First-principles data

formula & space group & functional & energy by which the lowest direct gap exceeds the band gap with the DD-r2SCANH functional [eV] \\
\hline
tetragonal Mg$_{6}$SbPN$_{2}$ & I4/mmm & DD-r2SCANH with spin-orbit coupling & 0.00 \\
monoclinic RbTl$_{2}$BS$_{3}$ & P2$_{1}$/m & DD-r2SCANH with spin-orbit coupling & 0.00 \\
orthorhombic Li$_{2}$MgSiO$_{4}$ & Pmn2$_{1}$ & DD-r2SCANH & 0.07 \\
trigonal La$_{2}$O$_{2}$(CN$_{2}$) & P-3m1 & DD-r2SCANH with spin-orbit coupling & 0.00 \\
monoclinic ordered NaBr$_{0.5}$Cl$_{2.5}$ & C2/m & DD-r2SCANH with spin-orbit coupling & 0.00 \\
monoclinic Cu$_{2}$SiS$_{3}$ & Cc & DD-r2SCANH with spin-orbit coupling & 0.00 \\
tetragonal KAgO (potassium silver oxide) & I4/mmm & DD-r2SCANH with spin-orbit coupling & 0.03 \\
Cu3PSeS3 & Pmn21 & DD-r2SCANH with spin-orbit coupling & 0.08 \\
orthorhombic RhOF & Pmn2$_{1}$ & DD-r2SCANH with spin-orbit coupling & 0.09 \\
triclinic NaLi$_{2}$NbSe$_{4}$ (sodium lithium niobium selenide) & P-1 & DD-r2SCANH with spin-orbit coupling & 0.08 \\
monoclinic BaAsS$_{3}$ & P2$_{1}$/c & DD-r2SCANH with spin-orbit coupling & 0.09 \\
tetragonal CaMg$_{2}$SbN & P4/mmm & DD-r2SCANH with spin-orbit coupling & 0.00 \\